1. LaRu₂Zn₂C in P4/mmm, tetragonal: r²SCAN volume 15.8 Å³ per atom
2. NaMo₃S₃ in P6₃/m, hexagonal: r²SCAN states at the Fermi level 0.008 per eV per atom
3. Mg₆Rh₂Pt in P3̄m1, trigonal: r²SCAN shear modulus 45.0 GPa, Young's modulus 115 GPa, Poisson ratio 0.28, density 6.06 g/cm³, hydrostatic bulk modulus 85.5 GPa, universal anisotropy index 0.86
4. LiCuZrSeS₂ in Cmcm, orthorhombic: r²SCAN energy above hull 30 meV/atom, cohesive energy 4.57 eV/atom, density 4.39 g/cm³
5. Hf₂Zn in I4/mmm, tetragonal: r²SCAN formation energy -0.20 eV per atom
6. ZrTe₂ in P3̄c1, trigonal: r2SCAN+rVV10 barrier to sliding 0.40 meV/Å², barrier to sliding, at the harder gap if there are two 0.40 meV/Å²
7. NdBi₂O₄Br in P4/mmm, tetragonal, Nd-site Mn: r2SCAN with HSE06 band edges (remark: further charges may be stable) emission width at 300 K (electron capture at charge +3) 0.58 eV
8. Ni₅Ag in P4/mmm, tetragonal: r²SCAN density of states within about 0.2 eV of the Fermi level 1.122 states/eV per atom, spin polarisation near the Fermi level -74.81 %, largest spin moment on one atom 0.816 μB
9. TiMoNiGa5 in Pmm2: LDA (remark: doubtful: it includes the strain energy of another functional's geometry) formation energy -0.32 eV per atom
10. MnGeF₄ in C2/c, monoclinic: r2SCAN+U shifted to the HSE06 gap refractive index at 589 nm (along b) 1.70, refractive index at 589 nm (at 19° from c) 1.71, refractive index at 589 nm (at 59° from a) 1.73
11. CaZn₂Ga₆ in P4/mmm, tetragonal: r²SCAN colour CIELAB (L*) 92, colour CIELAB (a*) 0.00, colour CIELAB (b*) 0.00, colour CIELAB (C*) 0.00
12. Nb₂MoO₆ in P3̄1c, trigonal: PET-OMAD-S (machine-learned potential) volume 11.2 Å³ per atom
13. Pd₉PtSb₂ in P4/mmm, tetragonal: r²SCAN mean Bader basin volume (Pd) 15.4 Å³, mean Bader basin volume (Pt) 17.6 Å³, mean Bader basin volume (Sb) 16.8 Å³
14. IrSbBr6 in C2: r2SCAN+rVV10 shifted to the HSE06 gap theoretical onset above band gap 0.26 eV, onset of direct absorption at 10 per μm 3.37 eV, direct absorption at 589 nm 0.00 per μm, efficiency of an ideal solar cell 0.5 μm thick by direct absorption 10.9 %
15. In₂NP in P3m1, trigonal, +0.75% (0001) biaxial strain: PBEsol lowest optical phonon at the zone centre (negative if imaginary) 40.28 cm⁻¹
16. Sr4Zn3F14 in P-62m, holes: r2SCAN + SOC (remark: The holes are so heavy that they may hop rather than move in bands, which the calculation assumes) Seebeck coefficient at 600 K (doping 1e+18 per cm³) 854 μV/K, Seebeck coefficient at 600 K (doping 1e+19 per cm³) 656 μV/K, Seebeck coefficient at 600 K (doping 1e+20 per cm³) 457 μV/K, Seebeck coefficient at 600 K (doping 1e+21 per cm³) 256 μV/K